Calculated properties

We ran r²SCAN on thallium lead tantalum oxide (TlPb$_{2}$TaO$_{6}$) (C2/m, No. 12) and found that its E$_{f}$ is -1.8 eV/atom. We ran r²SCAN on PdCo$_{3}$GeSi$_{3}$ (R3, No. 146) (under an applied pressure of 5 GPa) and found that its a-axis length is 6.328 angstrom, its unit-cell parameter c is 7.949 angstrom, its mass per unit volume is 7.952 g/cm3, its mean nearest-neighbor separation is 2.331 angstrom, its shortest Pd–neighbor distance in the first coordination shell is 2.412 angstrom and its maximum first-shell bond length around palladium is 2.800 angstrom. We ran r²SCAN+rVV10 on thallium neptunium plutonium sulfide (Tl$_{2}$NpPu$_{2}$S$_{6}$) (C2/m, No. 12) and found that its m(Np) is 3.07 μ_B and its m(Pu) is 4.68 μ_B. We ran r²SCAN on ruthenium-99 Mössbauer spectra of Zr-Ru-In compound Zr$_{4}$Ru$_{2}$In$_{5}$ (P2/m, No. 10) and found that its Ru IS vs. Ru metal is 0.01 mm/s, its quadrupolar coupling constant at the Ru nucleus is 0.69 mm/s, its principal EFG component V$_{zz}$ at the Ru site is 8.86 ×10²¹ V/m² and its (V$_{xx}$ − V$_{yy}$)/V$_{zz}$ at the Ru site is 0.26. When titanium iron antimonide (Ti$_{10}$FeSb$_{5}$) (I422, No. 97) is calculated with r²SCAN, the modulus of the Fe atomic spin moment with SO coupling is 2.51 μ_B. We ran r²SCAN on Zr$_{4}$SbN$_{2}$S (P-6m2, No. 187) and found that its imaginary part of the interband dielectric function at 0.5 eV is 50, its imaginary part of the interband dielectric function at 0.75 eV is 46, its imaginary part of the interband dielectric function at 1 eV is 32, its imaginary part of the interband dielectric function at 1.25 eV is 31, its imaginary part of the interband dielectric function at 1.5 eV is 30 and its imaginary part of the interband dielectric function at 2 eV is 21. We ran r²SCAN on the Sr-Ca-La-Ag compound SrCa$_{2}$LaAg$_{4}$ (R-3m, No. 166) and found that its mean Bader charge on strontium atoms is 1.29 e, its mean Bader charge on calcium atoms is 1.33 e, its mean Bader charge on lanthanum atoms is 1.32 e and its mean Bader charge on silver atoms is -1.32 e. When C$_{18}$H$_{18}$CoN$_{4}$O$_{6}$ (P-1, No. 2) is calculated with r²SCAN+rVV10 and HSE06, the static dielectric constant κ is 4. We ran r²SCAN + spin-orbit coupling on hole carriers in wollastonite (CaSiO$_{3}$) (P-1, No. 2) (remark: The holes are so heavy that they may hop rather than move in bands, which the calculation assumes) and found that its S (300 K, doping 1e+18 cm⁻³) is 733 μV/K, its S (300 K, doping 1e+19 cm⁻³) is 535 μV/K, its S (300 K, doping 1e+20 cm⁻³) is 337 μV/K and its S (300 K, doping 1e+21 cm⁻³) is 141 μV/K. When the V-Pt-In compound V$_{2}$Pt$_{9}$In (P4/mmm, No. 123) is calculated with r²SCAN, the shear elastic modulus is 93.5 GPa, the E is 248 GPa, the Poisson ratio (ν) is 0.33, the mass per unit volume is 17.9 g/cm3, the bulk modulus under hydrostatic loading is 240 GPa and the universal anisotropy index A^U is 0.19. When strontium aluminum sulfide (SrAl$_{2}$S$_{4}$) (I422, No. 97) is calculated with HSE12, the calculated band gap is 5.3 eV. We ran r²SCAN on calcium nickel platinum arsenide (Ca$_{2}$Ni$_{3}$PtAs$_{4}$) (P-4m2, No. 115) (remark: metallic, and in good metals electrons carry most of the heat) and found that its K/μ is 3.34, its longitudinal wave speed c$_{L}$ is 4.62 km/s, its transverse wave speed c$_{T}$ is 2.14 km/s, its average speed of sound is 2.41 km/s, its Debye temperature (Θ$_{D}$) is 280 K and its glass limit of κ$_{lat}$ is 0.75 W/m·K. When electron carriers in ordered Ba$_{0.5}$Ca$_{0.5}$Al$_{2}$O$_{4}$ (P-31m, No. 162) is calculated with r²SCAN + spin-orbit coupling, the peak τ-scaled power factor σS²/τ at 900 K under the constraint abs(S) ≥ 100 μV K⁻¹ is 13 ×10¹⁰ W/(m K² s). When palladium indium selenide (Pd$_{8}$In$_{2}$Se) (P4/mmm, No. 123) is calculated with r²SCAN, the mean Bader charge on palladium atoms is -0.19 e, the mean Bader charge on indium atoms is 0.86 e and the mean Bader charge on selenium atoms is -0.17 e. We ran the study of a defect (r²SCAN, against HSE06's band edges) on a N$_{\mathrm{i}}$ center in wurtz-stannite Cu$_{2}$CdSiSe$_{4}$ and found that its defect formation energy at mid-gap under the most favorable growth conditions is 3.98 eV and its ΔE$_{f}$ of the interstitial (E$_{F}$ at mid-gap, μ of the pure element) is 2.08 eV. We ran r²SCAN+U on Ca$_{2}$MoO$_{4}$F (C2/m, No. 12) and found that its energy above the convex hull is 78 meV/atom and its mass per unit volume is 4.51 g/cm3. When ordered AgIn$_{0.5}$Al$_{0.5}$Te$_{2}$ (I-4, No. 82) is calculated with HSE06 + spin-orbit coupling, the undoped Seebeck coefficient at 900 K in the density-of-states scattering model is -734 μV/K. When an O$_{\mathrm{i}}$ center in tetragonal perovskite PbTiO$_{3}$ (in the growth environment that most promotes this defect) is calculated with r²SCAN with HSE06 band edges (remark: further charges may be stable), the ΔE$_{f}$(q = 0) with the Fermi energy at the VBM is 2.51 eV and the ΔE$_{f}$(q = -2) with the Fermi energy at the VBM is 4.91 eV. We ran r²SCAN+SOC on a Cu$_{\mathrm{Pd}}$ center in Pd-Au-Ag-Sn compound PdAu$_{3}$Ag$_{5}$Sn$_{3}$ (P3m1, No. 156) (sublattice concentration 1/4) and found that its D(E) averaged from about 0.4 eV below to about 0.4 eV above E$_{F}$ is 0.328 states/eV per atom. When NiTi$_{2}$O$_{2}$(PO$_{4}$)$_{2}$ (P2$_{1}$/c, No. 14) is calculated with r²SCAN+U, the energy above the convex hull is 0.0 meV/atom and the mass per unit volume is 3.62 g/cm3. When CaLaCrWO$_{6}$ (Pc, No. 7) is calculated with r²SCAN+U, the electron density-of-states effective mass is 3.9 mₑ, the effective density of states at the conduction band edge at room temperature is 1.9e+20 per cm³, the CB1–CB2 separation within the CBM spin channel is 0.00 eV, the opposite-spin CB edge relative to the overall CB minimum is 0.02 eV, the hole effective mass m$_{p}$* is 3.0 mₑ and the density of states effective mass of holes is 4.0 mₑ. We ran r²SCAN on La2RuZn3 (R-3m) and found that its Ru NQCC (absolute value) is 2.97 MHz, its highest Ru NQR frequency is 0.890 MHz, its principal EFG component V$_{zz}$ at the Zn site is -3.41 ×10²¹ V/m², its (V$_{xx}$ − V$_{yy}$)/V$_{zz}$ at the Zn site is 0.00, its Zn NQCC (absolute value) is 10.1 MHz and its highest Zn NQR frequency is 3.02 MHz. We ran HSE06 + spin-orbit coupling on electrons in ScInS2 (R3m) and found that its S (600 K, doping 1e+18 cm⁻³) is -658 μV/K, its S (600 K, doping 1e+19 cm⁻³) is -461 μV/K, its S (600 K, doping 1e+20 cm⁻³) is -272 μV/K and its S (600 K, doping 1e+21 cm⁻³) is -127 μV/K. We ran SCAN on 1T-PtS$_{2}$ and found that its E$_{f}$ is -0.5 eV/atom. Experiment gives PtS2 (P-3m1) a formation enthalpy of -26 kcal/mol (298 K).